Task: estimate the r2SCAN with spin–orbit coupling result for holes in γ-barium pentafluoroaluminate (remark: The holes are so heavy that they may hop rather than move in bands, which the calculation assumes).
Answer: Seebeck coefficient α for a doping density of 1e+18/cm³ at 600 K 863 μV K⁻¹, Seebeck coefficient α for a doping density of 1e+19/cm³ at 600 K 665 μV K⁻¹, Seebeck coefficient α for a doping density of 1e+20/cm³ at 600 K 466 μV K⁻¹ and Seebeck coefficient α for a doping density of 1e+21/cm³ at 600 K 271 μV K⁻¹

Q: What does r2SCAN with spin–orbit coupling give for holes in InAlSeS2 in Cmc21?
A: The Seebeck coefficient α for a doping density of 1e+18/cm³ at 600 K is 722 μV K⁻¹, the Seebeck coefficient α for a doping density of 1e+19/cm³ at 600 K is 524 μV K⁻¹, the Seebeck coefficient α for a doping density of 1e+20/cm³ at 600 K is 328 μV K⁻¹ and the Seebeck coefficient α for a doping density of 1e+21/cm³ at 600 K is 150 μV K⁻¹.

Task: estimate the r2SCAN with spin–orbit coupling result for mobile electrons in Nb3BiO9 in P21/m, no. 11.
Answer: Seebeck coefficient α for a doping density of 1e+18/cm³ at 600 K -704 μV K⁻¹, Seebeck coefficient α for a doping density of 1e+19/cm³ at 600 K -506 μV K⁻¹, Seebeck coefficient α for a doping density of 1e+20/cm³ at 600 K -311 μV K⁻¹ and Seebeck coefficient α for a doping density of 1e+21/cm³ at 600 K -132 μV K⁻¹

Q: What does r2SCAN with spin–orbit coupling give for mobile electrons in cesium aluminum molybdate (CsAlMo2O8) in P-3m1, no. 164 (remark: The electrons are so heavy that they may hop rather than move in bands, which the calculation assumes)?
A: The Seebeck coefficient α for a doping density of 1e+18/cm³ at 600 K is -813 μV K⁻¹, the Seebeck coefficient α for a doping density of 1e+19/cm³ at 600 K is -615 μV K⁻¹, the Seebeck coefficient α for a doping density of 1e+20/cm³ at 600 K is -416 μV K⁻¹ and the Seebeck coefficient α for a doping density of 1e+21/cm³ at 600 K is -219 μV K⁻¹.

Q: What does HSE06 with spin–orbit coupling give for mobile electrons in La3SiN4F in Pnma, no. 62?
A: The Seebeck coefficient α for a doping density of 1e+18/cm³ at 600 K is -604 μV K⁻¹, the Seebeck coefficient α for a doping density of 1e+19/cm³ at 600 K is -407 μV K⁻¹, the Seebeck coefficient α for a doping density of 1e+20/cm³ at 600 K is -219 μV K⁻¹ and the Seebeck coefficient α for a doping density of 1e+21/cm³ at 600 K is -67 μV K⁻¹.

Task: estimate the HSE06 with spin–orbit coupling result for mobile electrons in CuP3O8 in C2/m, no. 12.
Answer: Seebeck coefficient α for a doping density of 1e+18/cm³ at 600 K -535 μV K⁻¹, Seebeck coefficient α for a doping density of 1e+19/cm³ at 600 K -338 μV K⁻¹, Seebeck coefficient α for a doping density of 1e+20/cm³ at 600 K -160 μV K⁻¹ and Seebeck coefficient α for a doping density of 1e+21/cm³ at 600 K -75 μV K⁻¹

Q: What does HSE06 with spin–orbit coupling give for mobile electrons in La2SrSe4 in I-42d, no. 122?
A: The Seebeck coefficient α for a doping density of 1e+18/cm³ at 600 K is -582 μV K⁻¹, the Seebeck coefficient α for a doping density of 1e+19/cm³ at 600 K is -388 μV K⁻¹, the Seebeck coefficient α for a doping density of 1e+20/cm³ at 600 K is -229 μV K⁻¹ and the Seebeck coefficient α for a doping density of 1e+21/cm³ at 600 K is -127 μV K⁻¹.

Q: What does r2SCAN with spin–orbit coupling give for holes in Ni3Ti-type Pt3Ti (remark: The undoped crystal's own electrons and holes change the coefficient by 10 μV/K or more up to 10²¹ per cm³ at 300 K, up to 10²¹ at 600 K and up to 10²¹ at 900 K, and the second set's often at heavier doping and lower temperature too. Those values, of which some even have their sign reversed, hang on the overlap, and on giving electrons and holes the same relaxation time. HSE06 gives these bands no gap)?
A: The Seebeck coefficient α for a doping density of 1e+18/cm³ at 600 K is 23 μV K⁻¹, the Seebeck coefficient α for a doping density of 1e+19/cm³ at 600 K is 24 μV K⁻¹, the Seebeck coefficient α for a doping density of 1e+20/cm³ at 600 K is 29 μV K⁻¹ and the Seebeck coefficient α for a doping density of 1e+21/cm³ at 600 K is 72 μV K⁻¹.

Task: estimate the r2SCAN with spin–orbit coupling result for holes in AlNaK2P2 in Ibam, no. 72.
Answer: Seebeck coefficient α for a doping density of 1e+18/cm³ at 600 K 707 μV K⁻¹, Seebeck coefficient α for a doping density of 1e+19/cm³ at 600 K 508 μV K⁻¹, Seebeck coefficient α for a doping density of 1e+20/cm³ at 600 K 310 μV K⁻¹ and Seebeck coefficient α for a doping density of 1e+21/cm³ at 600 K 123 μV K⁻¹

Task: estimate the HSE06 with spin–orbit coupling result for holes in magnesium boron nitride (Mg3BN3) in P4/mmm, no. 123.
Answer: Seebeck coefficient α for a doping density of 1e+18/cm³ at 600 K 768 μV K⁻¹, Seebeck coefficient α for a doping density of 1e+19/cm³ at 600 K 570 μV K⁻¹, Seebeck coefficient α for a doping density of 1e+20/cm³ at 600 K 372 μV K⁻¹ and Seebeck coefficient α for a doping density of 1e+21/cm³ at 600 K 178 μV K⁻¹

Q: What does r2SCAN with spin–orbit coupling give for mobile electrons in pyrochlore bismuth stannate in Fd-3m, no. 227?
A: The Seebeck coefficient α for a doping density of 1e+18/cm³ at 600 K is -524 μV K⁻¹, the Seebeck coefficient α for a doping density of 1e+19/cm³ at 600 K is -330 μV K⁻¹, the Seebeck coefficient α for a doping density of 1e+20/cm³ at 600 K is -172 μV K⁻¹ and the Seebeck coefficient α for a doping density of 1e+21/cm³ at 600 K is -111 μV K⁻¹.

Q: What does r2SCAN with spin–orbit coupling give for holes in AlScF6 in Fm-3m, no. 225?
A: The Seebeck coefficient α for a doping density of 1e+18/cm³ at 600 K is 870 μV K⁻¹, the Seebeck coefficient α for a doping density of 1e+19/cm³ at 600 K is 671 μV K⁻¹, the Seebeck coefficient α for a doping density of 1e+20/cm³ at 600 K is 473 μV K⁻¹ and the Seebeck coefficient α for a doping density of 1e+21/cm³ at 600 K is 274 μV K⁻¹.

Q: What does r2SCAN with spin–orbit coupling give for holes in B3 magnesium sulfide?
A: The Seebeck coefficient α for a doping density of 1e+18/cm³ at 600 K is 804 μV K⁻¹, the Seebeck coefficient α for a doping density of 1e+19/cm³ at 600 K is 606 μV K⁻¹, the Seebeck coefficient α for a doping density of 1e+20/cm³ at 600 K is 409 μV K⁻¹ and the Seebeck coefficient α for a doping density of 1e+21/cm³ at 600 K is 220 μV K⁻¹.

Q: What does HSE06 with spin–orbit coupling give for mobile electrons in HgCu2SiSe2S2 in C2, no. 5?
A: The Seebeck coefficient α for a doping density of 1e+18/cm³ at 600 K is -359 μV K⁻¹, the Seebeck coefficient α for a doping density of 1e+19/cm³ at 600 K is -178 μV K⁻¹ and the Seebeck coefficient α for a doping density of 1e+20/cm³ at 600 K is -75 μV K⁻¹.

Q: What does r2SCAN with spin–orbit coupling give for mobile electrons in beta-potassium carbonate in C2/c, no. 15?
A: The Seebeck coefficient α for a doping density of 1e+18/cm³ at 600 K is -517 μV K⁻¹, the Seebeck coefficient α for a doping density of 1e+19/cm³ at 600 K is -320 μV K⁻¹ and the Seebeck coefficient α for a doping density of 1e+20/cm³ at 600 K is -141 μV K⁻¹.

Q: What does HSE06 with spin–orbit coupling give for holes in ZrHfSr2O6 in Fm-3m, no. 225?
A: The Seebeck coefficient α for a doping density of 1e+18/cm³ at 600 K is 805 μV K⁻¹, the Seebeck coefficient α for a doping density of 1e+19/cm³ at 600 K is 607 μV K⁻¹, the Seebeck coefficient α for a doping density of 1e+20/cm³ at 600 K is 409 μV K⁻¹ and the Seebeck coefficient α for a doping density of 1e+21/cm³ at 600 K is 215 μV K⁻¹.

Q: What does HSE06 with spin–orbit coupling give for mobile electrons in GaCdCuS3 in Cm, no. 8?
A: The Seebeck coefficient α for a doping density of 1e+18/cm³ at 600 K is -366 μV K⁻¹, the Seebeck coefficient α for a doping density of 1e+19/cm³ at 600 K is -181 μV K⁻¹ and the Seebeck coefficient α for a doping density of 1e+20/cm³ at 600 K is -58 μV K⁻¹.

Q: What does r2SCAN with spin–orbit coupling give for holes in MgSrGe2O6 in C2/c, no. 15 (remark: The holes are so heavy that they may hop rather than move in bands, which the calculation assumes)?
A: The Seebeck coefficient α for a doping density of 1e+18/cm³ at 600 K is 823 μV K⁻¹, the Seebeck coefficient α for a doping density of 1e+19/cm³ at 600 K is 625 μV K⁻¹, the Seebeck coefficient α for a doping density of 1e+20/cm³ at 600 K is 426 μV K⁻¹ and the Seebeck coefficient α for a doping density of 1e+21/cm³ at 600 K is 227 μV K⁻¹.

Task: estimate the HSE06 with spin–orbit coupling result for holes in LaOS in Cmce, no. 64.
Answer: Seebeck coefficient α for a doping density of 1e+18/cm³ at 600 K 614 μV K⁻¹, Seebeck coefficient α for a doping density of 1e+19/cm³ at 600 K 415 μV K⁻¹, Seebeck coefficient α for a doping density of 1e+20/cm³ at 600 K 217 μV K⁻¹ and Seebeck coefficient α for a doping density of 1e+21/cm³ at 600 K 48 μV K⁻¹

Q: What does HSE06 with spin–orbit coupling give for electrons in CuC2NH2Br in P-1?
A: The Seebeck coefficient α for a doping density of 1e+18/cm³ at 600 K is -733 μV K⁻¹, the Seebeck coefficient α for a doping density of 1e+19/cm³ at 600 K is -535 μV K⁻¹, the Seebeck coefficient α for a doping density of 1e+20/cm³ at 600 K is -336 μV K⁻¹ and the Seebeck coefficient α for a doping density of 1e+21/cm³ at 600 K is -136 μV K⁻¹.

Q: What does r2SCAN with spin–orbit coupling give for mobile electrons in AlNa3As2 in Ibam, no. 72?
A: The Seebeck coefficient α for a doping density of 1e+18/cm³ at 600 K is -412 μV K⁻¹, the Seebeck coefficient α for a doping density of 1e+19/cm³ at 600 K is -236 μV K⁻¹ and the Seebeck coefficient α for a doping density of 1e+20/cm³ at 600 K is -136 μV K⁻¹.

Task: estimate the HSE06 with spin–orbit coupling result for holes in K2SrCdSb2 in Pmc21.
Answer: Seebeck coefficient α for a doping density of 1e+18/cm³ at 600 K 523 μV K⁻¹, Seebeck coefficient α for a doping density of 1e+19/cm³ at 600 K 329 μV K⁻¹, Seebeck coefficient α for a doping density of 1e+20/cm³ at 600 K 159 μV K⁻¹ and Seebeck coefficient α for a doping density of 1e+21/cm³ at 600 K 44 μV K⁻¹

Task: estimate the r2SCAN with spin–orbit coupling result for holes in zirconium pyrophosphate (ZrP2O7) in Pnnm, no. 58.
Answer: Seebeck coefficient α for a doping density of 1e+18/cm³ at 600 K 748 μV K⁻¹, Seebeck coefficient α for a doping density of 1e+19/cm³ at 600 K 550 μV K⁻¹, Seebeck coefficient α for a doping density of 1e+20/cm³ at 600 K 353 μV K⁻¹ and Seebeck coefficient α for a doping density of 1e+21/cm³ at 600 K 167 μV K⁻¹

Q: What does HSE06 with spin–orbit coupling give for mobile electrons in strontium niobium oxynitride (SrNbO2N) in Ima2, no. 46?
A: The Seebeck coefficient α for a doping density of 1e+18/cm³ at 600 K is -557 μV K⁻¹, the Seebeck coefficient α for a doping density of 1e+19/cm³ at 600 K is -361 μV K⁻¹, the Seebeck coefficient α for a doping density of 1e+20/cm³ at 600 K is -176 μV K⁻¹ and the Seebeck coefficient α for a doping density of 1e+21/cm³ at 600 K is -53 μV K⁻¹.

Q: What does HSE06 with spin–orbit coupling give for holes in Bi2Sr2O2Se3 in C2/m, no. 12?
A: The Seebeck coefficient α for a doping density of 1e+18/cm³ at 600 K is 548 μV K⁻¹, the Seebeck coefficient α for a doping density of 1e+19/cm³ at 600 K is 353 μV K⁻¹, the Seebeck coefficient α for a doping density of 1e+20/cm³ at 600 K is 185 μV K⁻¹ and the Seebeck coefficient α for a doping density of 1e+21/cm³ at 600 K is 64 μV K⁻¹.

Q: What does HSE06 with spin–orbit coupling give for holes in Ba3In2O5Cl2 in I4/mmm?
A: The Seebeck coefficient α for a doping density of 1e+18/cm³ at 600 K is 615 μV K⁻¹, the Seebeck coefficient α for a doping density of 1e+19/cm³ at 600 K is 416 μV K⁻¹, the Seebeck coefficient α for a doping density of 1e+20/cm³ at 600 K is 219 μV K⁻¹ and the Seebeck coefficient α for a doping density of 1e+21/cm³ at 600 K is 49 μV K⁻¹.

Q: What does HSE06 with spin–orbit coupling give for electrons in SrPtGeO5 in C2/c?
A: The Seebeck coefficient α for a doping density of 1e+18/cm³ at 600 K is -585 μV K⁻¹, the Seebeck coefficient α for a doping density of 1e+19/cm³ at 600 K is -388 μV K⁻¹, the Seebeck coefficient α for a doping density of 1e+20/cm³ at 600 K is -199 μV K⁻¹ and the Seebeck coefficient α for a doping density of 1e+21/cm³ at 600 K is -68 μV K⁻¹.

Q: What does HSE06 with spin–orbit coupling give for holes in ZnInAlSe4 in I-4?
A: The Seebeck coefficient α for a doping density of 1e+18/cm³ at 600 K is 638 μV K⁻¹, the Seebeck coefficient α for a doping density of 1e+19/cm³ at 600 K is 442 μV K⁻¹, the Seebeck coefficient α for a doping density of 1e+20/cm³ at 600 K is 259 μV K⁻¹ and the Seebeck coefficient α for a doping density of 1e+21/cm³ at 600 K is 121 μV K⁻¹.

Q: What does HSE06 with spin–orbit coupling give for electrons in LiPN2 in I-42d?
A: The Seebeck coefficient α for a doping density of 1e+18/cm³ at 600 K is -476 μV K⁻¹, the Seebeck coefficient α for a doping density of 1e+19/cm³ at 600 K is -281 μV K⁻¹ and the Seebeck coefficient α for a doping density of 1e+20/cm³ at 600 K is -111 μV K⁻¹.

Q: What does HSE06 with spin–orbit coupling give for mobile electrons in bismuth selenide (Bi2Se3) in P21/m, no. 11?
A: The Seebeck coefficient α for a doping density of 1e+18/cm³ at 600 K is -462 μV K⁻¹, the Seebeck coefficient α for a doping density of 1e+19/cm³ at 600 K is -290 μV K⁻¹, the Seebeck coefficient α for a doping density of 1e+20/cm³ at 600 K is -148 μV K⁻¹ and the Seebeck coefficient α for a doping density of 1e+21/cm³ at 600 K is -25 μV K⁻¹.

Q: What does r2SCAN with spin–orbit coupling give for mobile electrons in RbCO2N5 in Cc, no. 9 (remark: The electrons are so heavy that they may hop rather than move in bands, which the calculation assumes)?
A: The Seebeck coefficient α for a doping density of 1e+18/cm³ at 600 K is -819 μV K⁻¹, the Seebeck coefficient α for a doping density of 1e+19/cm³ at 600 K is -620 μV K⁻¹, the Seebeck coefficient α for a doping density of 1e+20/cm³ at 600 K is -421 μV K⁻¹ and the Seebeck coefficient α for a doping density of 1e+21/cm³ at 600 K is -219 μV K⁻¹.

Q: What does r2SCAN with spin–orbit coupling give for mobile electrons in GaAgGeSe4 in I-4, no. 82?
A: The Seebeck coefficient α for a doping density of 1e+18/cm³ at 600 K is -446 μV K⁻¹, the Seebeck coefficient α for a doping density of 1e+19/cm³ at 600 K is -263 μV K⁻¹, the Seebeck coefficient α for a doping density of 1e+20/cm³ at 600 K is -154 μV K⁻¹ and the Seebeck coefficient α for a doping density of 1e+21/cm³ at 600 K is -91 μV K⁻¹.